Simulation summary

| Crystal | Space group | Functional | Remark | Result |
|---|---|---|---|---|
| ZnCa2AsP | Cmc2_1 | r²SCAN | signs depend on the cell's orientation | r23 0.62 pm/V; r51 -0.46 pm/V; r42 -0.17 pm/V; r13 -0.14 pm/V; r33 0.09 pm/V |
| MgAg2SiSe3S | Cm | r²SCAN | signs depend on the cell's orientation | r53 0.28 pm/V; r31 0.26 pm/V; r33 0.09 pm/V; r21 0.05 pm/V |
| AlCaSiN3 | P2_1 | r²SCAN | signs depend on the cell's orientation | r22 0.87 pm/V; r12 0.40 pm/V; r61 0.28 pm/V; r52 0.15 pm/V; r41 0.14 pm/V; r43 -0.14 pm/V |
| C8H6CdClN3O3S | P2_1 | r2SCAN and r2SCAN+rVV10 | signs depend on the cell's orientation | r41 -0.56 pm/V; r61 0.55 pm/V; r12 -0.43 pm/V; r43 -0.23 pm/V; r52 0.20 pm/V; r63 -0.06 pm/V |